Computed values

When tetragonal TiTa2Fe4IrSn3 [I-4m2] (double counting: fixed, bands: r2scan, kelvin: 600) is calculated with r²SCAN+DMFT at 600 K with a fixed double counting, the magnetic-ion share of the DMFT DOS at the gap edge where that share is smaller (0 if gapless or if a wide band sets the gap) is 0.00 %. When tetragonal LaNb4O6 [P4/mmm] is calculated with PBEsol+DMFT at 600 K, the magnetic-ion share of the DMFT DOS at the gap edge where that share is smaller (0 if gapless or if a wide band sets the gap) is 0.00 %. We ran r²SCAN+DMFT at 600 K with a fixed double counting on rhombohedral Co4AlGe3 [R3] and found that its magnetic-ion share of the DMFT DOS at the gap edge where that share is smaller (0 if gapless or if a wide band sets the gap) is 0.00 % and its average long-lived magnetic moment of the Co atoms from DMFT is 0.24 μ_B. When orthorhombic dimolybdenum trioxide [Pbcn] (double counting: following, bands: r2scan, kelvin: 600) is calculated with r²SCAN+DMFT at 600 K, the magnetic-ion share of the DMFT DOS at the gap edge where that share is smaller (0 if gapless or if a wide band sets the gap) is 0.00 %. We ran PBEsol+DMFT at 600 K with a fixed double counting on tetragonal Fe4Co3Ni [P4/mmm] and found that its magnetic-ion share of the DMFT DOS at the gap edge where that share is smaller (0 if gapless or if a wide band sets the gap) is 0.00 % and its average long-lived magnetic moment of the Fe atoms from DMFT is 2.40 μ_B. We ran r²SCAN+DMFT at 600 K with J = 0.1 eV and a fixed double counting on cubic Li6MnN4 [P-43m] (j: 0.1, double counting: fixed, bands: r2scan, kelvin: 600) and found that its magnetic-ion share of the DMFT DOS at the gap edge where that share is smaller (0 if gapless or if a wide band sets the gap) is 0.00 %. When zinc blende manganese mononitride [F-43m] (double counting: following, bands: pbesol, kelvin: 600) is calculated with PBEsol+DMFT at 600 K, the magnetic-ion share of the DMFT DOS at the gap edge where that share is smaller (0 if gapless or if a wide band sets the gap) is 0.00 %. When orthorhombic Cr3GeC [Cmcm] (double counting: fixed, bands: r2scan, kelvin: 600) is calculated with r²SCAN+DMFT at 600 K with a fixed double counting, the magnetic-ion share of the DMFT DOS at the gap edge where that share is smaller (0 if gapless or if a wide band sets the gap) is 0.00 %. When monoclinic La2CoAs4 [Pm] (double counting: fixed, kelvin: 600) is calculated with PBEsol+DMFT at 600 K with a fixed double counting, the magnetic-ion share of the DMFT DOS at the gap edge where that share is smaller (0 if gapless or if a wide band sets the gap) is 0.00 %. When Heusler Fe2TiAl (double counting: fixed, bands: r2scan, kelvin: 600) is calculated with r²SCAN+DMFT at 600 K with a fixed double counting, the magnetic-ion share of the DMFT DOS at the gap edge where that share is smaller (0 if gapless or if a wide band sets the gap) is 0.00 %. When rhombohedral Mg5Ta3N8 [R-3m] is calculated with PBEsol+DMFT at 600 K, the magnetic-ion share of the DMFT DOS at the gap edge where that share is smaller (0 if gapless or if a wide band sets the gap) is 0.00 %. We ran r²SCAN+DMFT at 600 K with a fixed double counting on rhombohedral Mn3RuSi4 [R3] (double counting: fixed, bands: r2scan, kelvin: 600) and found that its magnetic-ion share of the DMFT DOS at the gap edge where that share is smaller (0 if gapless or if a wide band sets the gap) is 0.00 %.